{"formula": "Pd2CuAg", "sg": "P4/mmm", "xc": "DFT-r2SCAN", "energy above hull [meV/atom]": 60, "cohesive energy [eV/atom]": 3.78, "states at Fermi level [per eV per atom]": 0.41, "unenhanced Sommerfeld coefficient [mJ/(mol K²)]": 3.88, "density [g/cm³]": 10.86}